First-principles data

r2SCAN+U shifted to the HSE06 gap run on LiCr₂TaO₆ [R3, no. 146] finished: optical absorption edge at 1 μm⁻¹ (direct transitions only) = 4.45 eV, calculated blueshift of the absorption onset from the bandgap = 0.08 eV, optical absorption edge at 10 μm⁻¹ (direct transitions only) = 4.65 eV, direct optical absorption coefficient α at λ = 589 nm = 0.00 per μm, theoretical maximum power conversion efficiency of a 0.5 μm thick solar cell from direct absorption = 0.0 %
r2SCAN with HSE06 band edges run on Ba(BF₄)₂ (barium tetrafluoroborate) [C2/m, no. 12], Na_Ba defect, in the growth that favours it most (remark: further charges may be stable) finished: formation energy with the Fermi level at midgap = -1.69 eV
r2SCAN run on ZnAl₂SeS₃ [P1, no. 1] finished: CBM effective mass = 0.38 m₀
r2SCAN run on Mg4Pd2PtAg [R-3m] finished: reflectivity (450 nm) = 59 %, reflectivity (550 nm) = 63 %, reflectivity (633 nm) = 75 %, reflectivity (650 nm) = 78 %
r2SCAN+U+rVV10 run on CsErVBr₆ [P312, no. 149] finished: DOS effective mass md* of the conduction band = 5.6 m₀, conduction band effective density of states Nc at 300 K = 3.3e+20 cm^-3, ΔE to next CB (same spin) = 0.01 eV, opposite-spin CB edge relative to the overall CB minimum = 0.21 eV, valence-band hole effective mass = 30 m₀, m*_DOS,h = 13 m₀
r2SCAN run on ZnTe₆O₁₃ [R3̄, no. 148] finished: DOS effective mass md* of the conduction band = 7.7 m₀, conduction band effective density of states Nc at 300 K = 5.3e+20 cm^-3, E_CB2 − E_CB1 = 0.01 eV, valence-band hole effective mass = 4.6 m₀, m*_DOS,h = 9.3 m₀, effective density of states for holes at T = 300 K = 7.1e+20 cm^-3
r2SCAN run on Ba₂PtCuAl₄ [Amm2, no. 38] finished: E_form = -0.58 eV atom⁻¹
r2SCAN run on NiAs-type NbS [P63/mmc], +3% biaxial strain in the (10-10) plane, other dimensions held finished: lowest ω_opt(Γ) (< 0 if imaginary) = 116.3 1/cm
r2SCAN run on MoNi₁₄Cu [P4/mmm, no. 123] finished: DOS(EF) = 1.10 per eV per atom
HSE06+D3(BJ) run on NbS₂ (niobium disulphide) [P6̄m2, no. 187], two-dimensional structure, 3 layers finished: calculated energy gap = 0.00 eV; vs measured: bulk NbS2 (2H, P63/mmc): band gap 0 eV (a metal, no gap)
r2SCAN+rVV10 run on ZnAlSbTe [R3m, no. 160] finished: bulk modulus divided by modulus of rigidity = 1.88, longitudinal wave speed cL = 4.32 km/s, transverse wave speed cT = 2.41 km/s, Debye sound velocity vD = 2.68 km/s, Debye characteristic temperature = 261 K, minimum lattice thermal conductivity κ_min = 0.54 W/(m K)
HSE06 run on ScZn2Ge [P4/mmm] finished: density of states within about 0.4 eV of the Fermi energy = 0.253 states/eV per atom